[r2SCAN] Ni3GeS4 (C2): volume = 17 Å³ per atom
[r2SCAN] Zr-Co-Pt compound Zr2Co3Pt3 (Pmmm): mean Bader charge (Zr) = 1.75 e, mean Bader charge (Co) = -0.08 e, mean Bader charge (Pt) = -1.08 e
[r2SCAN] V2CrPtN (vanadium chromium platinum nitride) (P4/mmm): states at Fermi level with spin-orbit coupling = 0.71 per eV per atom, cohesive energy with spin-orbit coupling = 5.32 eV/atom
[r2SCAN] V2O5 (Pbam): mean Bader charge (V) = 2.32 e, mean Bader charge (O) = -0.93 e
[HSE06+SOC] interface of In0.125Al0.875N with Al0.5625Ga0.4375N (substrate: GaN(0001)) (remark: this method failed a lab check: barrier for holes): hole barrier from the first layer into the second = -0.127 eV
[r2SCAN] Rh-Pt-Zn compound RhPt2Zn (P4/mmm): absorption of a small sphere in water (400 to 700 nm) = 16 μm²/μm³, absorption of a small sphere in water (700 to 1350 nm) = 2.6 μm²/μm³
[HSE06 with r²SCAN's spin-orbit shift] MoSSe/ZrSe2 vdW heterojunction: calculated lower sheet's gap = 1.08 eV, calculated upper sheet's gap = 1.94 eV
[PBEsol] Cd2Zn5S7 (R3m), neutral Cd vacancy (site 1 of 2), 42-atom cell (remark: doubtful: the moment doesn't fit the electron count, so bands are partly filled on this k-mesh): net spin moment of the cell = 0.682 μB, largest spin moment on one atom = 0.086 μB
[r2SCAN] Mn4Ir7Ge6 (manganese iridium germanide) (Im-3m): nearest neighbours (Ir–Ge) = 2.47 Å, nearest neighbours (Mn–Ir) = 2.84 Å
[r2SCAN] Ca-Y-Cu compound CaYCu3 (Cmcm): field gradient Vzz (Ca) = -0.32 ×10²¹ V/m², field gradient's asymmetry (Ca) = 0.29, quadrupole coupling size (Ca) = 0.319 MHz, highest NQR line (Ca) = 0.068 MHz, field gradient Vzz (Y) = -3.27 ×10²¹ V/m², field gradient's asymmetry (Y) = 0.05
[r²SCAN+SOC] Mo-Fe-Co compound Mo2Fe3Co (P6_3/mmc): spin magnetisation = 1.48 T
[r²SCAN shifted to the HSE06 gap] monazite-type calcium selenate (P2_1/c): onset of direct absorption at 1 per μm = 6.48 eV, calculated onset above band gap = 0.62 eV, onset of direct absorption at 10 per μm = 6.87 eV, direct absorption at 589 nm = 0.00 per μm, efficiency of an ideal solar cell 0.5 μm thick by direct absorption = 0.0 %
[r²SCAN+rVV10] C16H10CdCl2N10S2 (P-1): bulk over shear modulus = 2.34, longitudinal sound speed = 3.30 km/s, transverse sound speed = 1.72 km/s, mean sound speed = 1.93 km/s, Debye temperature = 248 K, minimum lattice thermal conductivity = 0.70 W/(m K)
[r2SCAN] Ti3O (titanium oxide) (P312), at 300 K: frequency below which heat is carried in 100 nm grains (50%) = 124 cm-1, frequency below which heat is carried in 100 nm grains (90%) = 231 cm-1
[r²SCAN+rVV10] Cs3Sr2PbBr9 (cesium strontium lead bromide) (P-3m1): calculated least direct gap with spin-orbit coupling = 3.73 eV
[r²SCAN+SOC] Pb2(BO3)Br (P321), hole carriers: Seebeck coefficient at 600 K (doping 1e+18 per cm³) = 746 μV/K, Seebeck coefficient at 600 K (doping 1e+19 per cm³) = 548 μV/K, Seebeck coefficient at 600 K (doping 1e+20 per cm³) = 352 μV/K, Seebeck coefficient at 600 K (doping 1e+21 per cm³) = 167 μV/K